Within r²SCAN, bismuth copper oxide (BiCu3O4) (Pm-3n) is found to have a sizes of spin moments (with spin-orbit coupling, Cu) of 0.38 μB. scandium tin hydride (ScSnH) (P-6m2) was studied in r²SCAN, where its plasma frequency equals 5.62 eV, its rms Fermi velocity equals 9.49 ×10⁵ m/s, its resistivity times mean free path equals 15.1 ×10⁻¹⁶ Ω m², its lowest plasma frequency equals 2.62 eV, its highest plasma frequency equals 6.63 eV and its resistivity times mean free path along best axis equals 10.9 ×10⁻¹⁶ Ω m². MoNi intermetallic (Pmma) was studied in rVV10, where its volume equals 13.5 Å³ per atom. amorphous Fe-B-P (13 at.% B and 8 at.% P, balance Fe) was studied in r²SCAN (remark: a learned potential made the glass; this method failed its lab check), where its vibrational thermal conductivity at 300 K equals 0.93 W/(m K). Within GGA-PBEsol, TiMoIr2Co4 intermetallic (Amm2) is found to have a formation energy of -0.32 eV per atom. amorphous Te-Se-Ge (36 at.% Se and 5 at.% Ge, balance Te) was studied in r²SCAN+rVV10 (remark: a learned potential made the glass), where its density equals 5.233 g/cm³, its mean coordination equals 2.28, its mean bond length equals 2.651 Å and its formation energy equals 0.0648 eV/atom. monoclinic Ni3Se4 (001) was studied in r²SCAN, where its work function equals 5.63 eV. manganese scandium chromium oxide (MnSc2CrO6) (P2_1/c) was studied in r²SCAN+U, where its bulk over shear modulus equals 1.97, its longitudinal sound speed equals 8.02 km/s, its transverse sound speed equals 4.41 km/s, its mean sound speed equals 4.92 km/s, its Debye temperature equals 673 K and its minimum lattice thermal conductivity equals 2.0 W/(m K). Within r²SCAN+rVV10 with HSE06 band edges, cobalt monoboride (001) (Pnma) on top of beryllium oxide (10-10) (P6_3mc) (remark: this method failed a lab check: a barrier's change between two metals on one substrate) is found to have an electron barrier of 5.11 eV and a hole barrier of 4.49 eV. Within r²SCAN, Pd3AgAu4 intermetallic (I4/mmm) is found to have a resistivity times mean free path along worst axis of 19.0 ×10⁻¹⁶ Ω m². Within r²SCAN, the (100) surface plane of LuCu5 intermetallic (F-43m) (outermost layer a half-occupied layer of Cu, subsurface Cu and, on the other side, outermost layer a half-occupied layer of Cu, subsurface Lu) is found to have a mean surface energy of 1.65 J/m² and a mean tensile surface stress averaged over directions of 1.2 N/m. Within r²SCAN+rVV10, lead mercury tin bromide (Pb2HgSnBr8) (P2/m) is found to have a mean Bader charge (Pb) of 1.21 e, a mean Bader charge (Hg) of 0.81 e, a mean Bader charge (Sn) of 1.22 e and a mean Bader charge (Br) of -0.56 e. Within r²SCAN, Mo2CrB2 (P4/mbm) is found to have a net magnetic moment of 0.00 μB per atom. Within r²SCAN, Y2Pt4In3Sn intermetallic (P-4m2) is found to have a nearest neighbours (Pt–In) of 2.60 Å, a nearest neighbours (Pt–Sn) of 2.75 Å and a nearest neighbours (Y–Pt) of 3.18 Å. FeTa2WO6F6 (R-3) was studied in r²SCAN+U+rVV10, where its formation energy equals -2.93 eV per atom. amorphous Si-La-O (cation ratio Si:La = 78:22) was studied in r²SCAN+rVV10 (remark: a learned potential made the glass), where its mean Born charge (La) equals 3.87 e, its mean Born charge (O) equals -1.80 e and its mean Born charge (Si) equals 3.27 e. potassium gallium aluminum fluoride (K2GaAlF6) (R-3) was studied in r²SCAN, where its energy above hull equals 119 meV/atom, its cohesive energy equals 4.44 eV/atom and its density equals 3.15 g/cm³. Within LDA, yttrium scandium indium nitride (YScInN3) (Pmmn) is found to have a mean electron effective mass of 0.38 electron masses. barium zinc bismuth arsenide (BaZnBiAs) (I4/mmm) (temperature: 1200) was studied in PET-MAD, by classical dynamics at 300 K, where its linear thermal expansion at 300 K in dynamics under a universal potential equals 21.2 10⁻⁶/K. a Si0.40625Ge0.59375/Si0.03125Ge0.96875 heterostructure, strained to Ge (001) was studied in HSE06 with spin–orbit coupling, where its electron barrier from the first layer into the second equals 0.239 eV, its hole barrier from the first layer into the second equals -0.217 eV, its theoretical first layer's gap equals 0.710 eV and its theoretical second layer's gap equals 0.733 eV. Nb3W4Cr (P4/mmm) was studied in r²SCAN, where its colour CIELAB (L*) equals 82, its colour CIELAB (a*) equals -1, its colour CIELAB (b*) equals 5 and its colour CIELAB (C*) equals 5. Within r²SCAN+U, Sr2NiCmO6 (Fm-3m) is found to have a sizes of spin moments (with spin-orbit coupling, Ni) of 1.33 μB, a sizes of spin moments (with spin-orbit coupling, Cm) of 4.52 μB and a net spin moment (with spin-orbit coupling) of 5.86 μB per formula unit. Hf2Ta2Rh intermetallic (I4/mmm) was studied in r²SCAN, where its interband ε2 (3 eV) equals 16 and its interband ε2 (5 eV) equals 11. A neutral Mg monovacancy in MgLaAu4Zn2 intermetallic (R-3m) (32-atom cell) was studied in r²SCAN, where its density of states within about 0.4 eV of the Fermi level equals 0.409 states/eV per atom.